First-principles data

Compound & Symmetry & Theory & Cell volume V (20 atoms) [Å³] \\
\hline
Au$_{2}$Pd$_{2}$Mn & C2/m & r²SCAN & 319.0 \\